First-principles data

Compound; Symmetry; System; Theory; Remark; Result
hexagonal Co3Mn; P63/mmc, no. 194; -; r2SCAN meta-GGA; -; calculated band gap 0.00 eV
hexagonal Sc3Si3Zr2; P63/mcm, no. 193; -; r2SCAN meta-GGA; -; "plasma energy ħω_p 2.78 eV; rms electron group velocity at EF 2.64 ×10⁵ m/s; product of electrical resistivity ρ and carrier mean free path λ 18.3 ×10⁻¹⁶ Ω m²; smallest intraband plasma frequency 2.50 eV; maximum Drude plasma frequency 3.26 eV; ρλ product along the best axis 13.8 ×10⁻¹⁶ Ω m²"
Mo2S2SeTe; C2/m; sheet, 2 layers; HSE06+D3; -; cleaving energy 0.36 J m-2
m-zirconium oxide; -; vacancy-Mg pair (Vac(O)–Mg(Zr)); PBE0; the host may rearrange around Mg_Zr–v_O(+2); complex binding energy for Mg(Zr)^0 + Vac(O)^2+ -> (Mg(Zr)–Vac(O))^2+ (isolated defects minus complex) 0.96 eV
orthorhombic FeRh4Ru; Pmmm, no. 47; -; r2SCAN meta-GGA; -; net spin moment 0.00 Bohr magnetons per atom
hcp dysprosium (10-11); -; terminated by Dy over Dy; r2SCAN meta-GGA; -; mean tensile surface stress (τ11 + τ22)/2 0.5 N/m
monoclinic N5Zr6; C2/m, no. 12; -; r2SCAN meta-GGA; -; atomic volume 13.2 Å³/atom
hexagonal HgSiSr; P63/mmc, no. 194; +0.8% axial strain in the [0001] direction; DFT (PBEsol); -; atomic volume 25.6 Å³/atom